[r2SCAN+rVV10] potassium hexabromohafnate (K₂HfBr₆) (P2₁/c): shortest Hf–Br distance = 2.61 Å, shortest K–Br distance = 3.27 Å
[r2SCAN] YAu₆In (Pmm2): first-neighbor distance r(Au–Au) = 2.84 Å, shortest Au–In distance = 2.94 Å, shortest Y–Au distance = 2.94 Å
[r2SCAN] V₃WIr₄ (Cmmm): shortest V–Ir distance = 2.61 Å, shortest V–W distance = 2.68 Å, shortest W–Ir distance = 2.68 Å
[r2SCAN] Sc₂HfIr₉ (P4/mmm): first-neighbor distance r(Ir–Ir) = 2.77 Å, shortest Sc–Ir distance = 2.77 Å, shortest Hf–Ir distance = 2.78 Å
[r2SCAN] NiPd₄AlAs (P4/mmm): shortest Pd–As distance = 2.53 Å, shortest Ni–Pd distance = 2.63 Å, shortest Pd–Al distance = 2.63 Å
[r2SCAN] YMoN₃ (C2/c): shortest Mo–N distance = 1.76 Å, shortest Y–N distance = 2.29 Å
[r2SCAN+U] MgCoTi(PO₄)₃ (R3c): shortest P–O distance = 1.51 Å, shortest Ti–O distance = 1.87 Å, shortest Co–O distance = 1.90 Å, shortest Mg–O distance = 2.10 Å
[r2SCAN+rVV10] C₈H₂₄N₇Ta (C2/m): shortest C–H distance = 1.09 Å, first-neighbor distance r(N–N) = 1.17 Å, shortest C–N distance = 1.44 Å, shortest Ta–N distance = 1.99 Å
[r2SCAN] La2CrIr3As4 (P-4m2): shortest Ir–As distance = 2.45 Å, shortest Cr–As distance = 2.58 Å, shortest La–As distance = 3.26 Å
[r2SCAN] Ba₅Mg₄In (P4/mmm): shortest Ba–In distance = 3.68 Å, shortest Ba–Mg distance = 3.78 Å
[r2SCAN] Ni₃Cu₃In₂ (Pmmm): shortest Ni–Cu distance = 2.60 Å, shortest Ni–In distance = 2.60 Å, first-neighbor distance r(Cu–Cu) = 2.64 Å
[r2SCAN+rVV10] InGeSe₃ (P-31m): shortest Ge–Se distance = 2.36 Å, shortest In–Se distance = 2.80 Å